r2SCAN+U predicts that VTa$_3$Ba$_4$O$_{12}$ (Im$\bar{3}$m) has an energy above hull of 29 meV/atom, a states at Fermi level of 0.14 per eV per atom, an unenhanced Sommerfeld coefficient of 6.8 mJ/(mol K²), a density of 8.10 g/cm³ and a formation energy with spin-orbit coupling of -3.261 eV/atom.

PBEsol+DMFT predicts that Al$_4$Pt$_2$Co (R$\bar{3}$m) has an electronic heat capacity coefficient γ of 2.835 mJ/(mol K²).